DFT results

| Crystal | Space group | Theory | Result |
|---|---|---|---|
| pyrite-type PtSb2 | Pa-3 | HSE06+D3 | unit cell volume 258.5 Å³; number of atoms in the cell 12 |
| orthorhombic TaNb14Ir | Cmmm | r2SCAN | unit cell volume 565.4 Å³; number of atoms in the cell 32 |
| ottemannite Sn2S3 | Pnma | r2SCAN+rVV10 | cell volume V (Z = 4) 475.0 Å³ |
| tetragonal La4YCu5 | P4/mmm | PET-OMat-S (machine-learned potential) | volume of the unit cell (10 atoms) 236.8 Å³; volume per atom 23.68 Å³ |
| rhombohedral NaZrS2 | R-3m | PET-MAD-S 1.6 (machine-learned potential) | cell volume V (hexagonal axes, 12 atoms) 237.4 Å³ |
| HfTiGe2O8 | I-4m2 | PBE+U | cell volume V 275.4 Å³; number of atoms in the cell 24 |
| K2LiSbSe2S2 | Fmm2 | r2SCAN+rVV10 | cell volume V 831.0 Å³; number of atoms in the cell 32 |
| orthorhombic BaSrY2S5 | Pnma | r2SCAN | volume of the unit cell (Z = 4) 957.2 Å³ |
| trigonal ZrMoSe3Te | P3m1 | rVV10 | unit-cell volume 147.8 Å³; number of formula units Z 1 |
| Li6YLuSb4 | C2/m | r2SCAN | unit cell volume (24 atoms) 504.0 Å³; volume per atom 21.00 Å³ |
| orthorhombic Cs3KI4 | Cmmm | r2SCAN | cell volume 887.7 Å³; number of formula units Z 2; volume per atom 55.48 Å³ |
| tetragonal Ba3CaP2O | P4/mmm | PBE | unit cell volume (7 atoms) 240.8 Å³ |